{"compound": "AlSi₄C₄N", "space_group": "R3m", "system": "gap: HSE06", "method": "the Bethe-Salpeter equation (on r²SCAN's bands)", "S1 exciton binding energy (BSE) [eV]": 0.196, "energy of the first non-dark singlet exciton relative to the lowest singlet [meV]": 86, "exciton singlet–triplet splitting [meV]": 16.6}
{"compound": "In4B6O15", "space_group": "R3", "system": "electrons", "method": "r²SCAN with spin–orbit coupling", "600 K Seebeck coefficient when doped to 1e+18 carriers per cubic centimeter [μV/K]": -506, "600 K Seebeck coefficient when doped to 1e+19 carriers per cubic centimeter [μV/K]": -310, "600 K Seebeck coefficient when doped to 1e+20 carriers per cubic centimeter [μV/K]": -133}
{"compound": "LiNpMo2O8", "space_group": "C2", "method": "r²SCAN+U", "heat of formation [eV atom⁻¹]": -2.42}
{"compound": "magnesium chromium tin selenide (MgCr₂SnSe₆)", "space_group": "R3", "method": "HSE06 hybrid DFT", "calculated direct band gap [eV]": 1.28, "bandgap calculated with spin–orbit coupling (SOC) [eV]": 0.83}